Calculated properties

Ca3 F3 N1 (#221)
functional: r²SCAN
formation energy: -3.08 eV/atom